Simulation summary

| Compound | Space group | Method | Result |
|---|---|---|---|
| RhMg3 | P63cm, no. 185 | r2SCAN | conventional cell volume (Z = 6) 442.6 Å³ |
| Gd2C2I | C2/m, no. 12 | r2SCAN | conventional cell volume 213.1 Å³; number of formula units Z 2 |
| Ca3S2Se | P-6m2 | PET-MAD-S 1.6 (machine-learned potential) | volume of the conventional unit cell 146.1 Å³; number of atoms in the cell 6 |
| V2Se | P4/nmm, no. 129 | LDA | cell volume (6 atoms) 90.27 Å³ |
| NbNaOH3 | P-1, no. 2 | PBE | cell volume V (Z = 2) 143.2 Å³; volume per atom 11.93 Å³ |
| CdGeAs4P2 | P-6m2, no. 187 | PBE | unit cell volume 158.3 Å³; number of formula units Z 1 |
| AlIn3LiP3TeS | Imm2, no. 44 | r2SCAN+rVV10 | conventional cell volume (Z = 2) 496.6 Å³; volume per atom 24.83 Å³ |
| Zr2N | P42/mnm, no. 136 | r2SCAN+rVV10 | unit cell volume 96.24 Å³; number of atoms in the cell 6 |
| Pb2BeMgAs4 | I-4, no. 82 | PBEsol | conventional cell volume (Z = 2) 412.6 Å³; volume per atom 25.79 Å³ |
| TiTe2 | Fd-3m, no. 227 | HSEsol | unit cell volume (Z = 16) 1283 Å³; volume per atom 26.73 Å³ |
| YbLaH2O4 | Pm, no. 6 | HSE06 | cell volume V 93.94 Å³; number of atoms in the cell 8 |
| TiNb2MoN4 | P-6m2 | PET-MAD-S 1.6 (machine-learned potential) | unit cell volume (8 atoms) 82.85 Å³ |